DFT results

r2SCAN meta-GGA gives SrIr2Ga2B (P4/mmm, no. 123) an ωp of 3.46 eV, an rms Fermi velocity ⟨v_F²⟩^(1/2) of 4.02 ×10⁵ m/s, a λ × ρ0 of 19.6 ×10⁻¹⁶ Ω m², a minimum plasma frequency of 3.28 eV, a maximum plasma frequency of 3.79 eV and a ρλ product along the best axis of 19.2 ×10⁻¹⁶ Ω m².
r2SCAN+rVV10 gives rhombohedral GeTe(11-20) with a monoclinic Li3TaO4(001) overlayer a work per unit area to separate the interface into two free surfaces of 0.396 J/m², a shortest distance across the interface of 1.90 Å and an interface dipole barrier of -0.889 eV.
r2SCAN meta-GGA gives double perovskite LiBa2ReO6 (Fm-3m) a ratio of bulk modulus to shear modulus of 1.93, a P-wave velocity VP of 4.78 km/s, a shear wave velocity of 2.64 km/s, a vm of 2.95 km/s, a Debye temperature TD of 369 K and a minimum phonon thermal conductivity of 0.99 W/m-K.
r2SCAN+rVV10 with HSE06 band edges gives cubic Mg3NF3(100)/orthorhombic LiC(011) a valence-band offset (Mg3NF3 minus LiC) of 0.700 eV and a conduction-band offset (Mg3NF3 minus LiC) of 1.54 eV.